C3H9Br2ITe [C2/c]
functional: HSE06
remark: doubtful
m_h* (harmonic average over directions): 7.440 m_e

Cl6KV [F-43m]
functional: r²SCAN
remark: doubtful
m_h* (harmonic average over directions): 1.638 m_e

CaPbY4O8 [F-43m]
functional: PBEsol
m_h* (harmonic average over directions): 2.017 m_e
Hill shear modulus: 39.19 GPa
modulus of elasticity (Hill average): 105.9 GPa
second-order elastic constant C11: 162.2 GPa
second-order elastic constant C12: 97.22 GPa

C3Lu3Sc [Cc]
functional: r²SCAN+SOC
m_h* (harmonic average over directions): 0.229 m_e

Ca2O8Zr3 [C2/m]
functional: r²SCAN
remark: doubtful
m_h* (harmonic average over directions): 2.017 m_e

KAlTe2 [P42/m], +1.5% biaxial strain in the (001) plane
functional: mBJ
m_h* (harmonic average over directions): 1.211 m_e

C4H6N4O3Se2 [P-1], -1.6% biaxial strain in the (100) plane
functional: HISS
remark: doubtful
m_h* (harmonic average over directions): 5.003 m_e

Ge2O8TiZr [I-4], +1.2% biaxial strain in the (001) plane
functional: optB88-vdW
remark: doubtful
m_h* (harmonic average over directions): 1.113 m_e

CdO6Zn5 [Cm]
functional: LDA
m_h* (harmonic average over directions): 0.263 m_e

monoclinic hafnia, -1.5% biaxial strain in the (001) plane
functional: mBJ
remark: doubtful
m_h* (harmonic average over directions): 2.815 m_e

S4SbSr [P-1]
functional: PBEsol
m_h* (harmonic average over directions): 0.953 m_e

Cu2HO4P [P1]
functional: r²SCAN
m_h* (harmonic average over directions): 3.026 m_e

CuC2N3 (copper(I) dicyanamide) [Cmcm], +1.2% shear strain between [001] and [100]
functional: HSE06+D3(BJ)
remark: doubtful
m_h* (harmonic average over directions): 1.050 m_e

CuFSeSr [P4/nmm], +1.5% biaxial strain in the (001) plane
functional: r²SCAN
remark: doubtful
m_h* (harmonic average over directions): 0.793 m_e

BaNiO6SrU [F-43m]
functional: HISS
remark: doubtful
m_h* (harmonic average over directions): 1.119 m_e
largest normal-mode wavenumber at the simulation cell's Brillouin-zone center: 825.2 cm-1

Al4Te2SeS [R3m]
functional: LDA
m_h* (harmonic average over directions): 0.328 m_e